r2SCAN gives L12 TiZn₃ a scattering efficiency of the strongest Raman line of 0 ×10⁻⁹ per cm per sr and a total Raman scattering efficiency of 0 ×10⁻⁹ per cm per sr. HSE06 predicts that infinite-layer SrCuO₂ (P4/mmm) ((100) in-plane biaxial strain of -3.6%) has a density of states within about 0.2 eV of the Fermi energy of 0.143 states/eV per atom, an E_strain of 22.05 meV per atom and an average of the two in-plane principal stresses (tension taken as positive) of -8.346 GPa. MACE-MPA-0 (machine-learned potential) gives LaAgZn₂ (Fm3̄m) an isotropic shear modulus μ (Hill approximation) of 15.74 GPa, a Hill Young's modulus E_H of 43.59 GPa, a stiffness matrix element C11 of 83.49 GPa, a stiffness matrix element C12 of 52.45 GPa, a stiffness matrix element C44 of 15.89 GPa and a Voigt-Reuss-Hill Poisson ratio ν_VRH of 0.384. r2SCAN predicts that Ti₅Pd₆Zn (Immm) has a resistivity–mean free path product along the worst axis of 21.5 ×10⁻¹⁶ Ω m². r2SCAN predicts that Ca₂AgZn₅ (Cmcm) has a mean Ca Bader volume of 14.6 Å³, a mean Ag Bader volume of 30.9 Å³ and a mean Zn Bader volume of 19.8 Å³. SevenNet-l3i5+D3(BJ) (machine-learned potential) predicts that In₂CF₂ (R3̄m) has a stiffness matrix element C44 of 18.37 GPa and a Voigt-Reuss-Hill Poisson ratio ν_VRH of 0.294. r2SCAN+SOC gives the (110) surface of HgF2 (Fm-3m) (21.5 Å film) (remark: doubtful: it includes the strain energy of another functional's geometry) a surface energy of 0.52 J/m². r2SCAN+U gives MnWO₃ (R3̄) a ΔH_f of -1.93 eV atom⁻¹.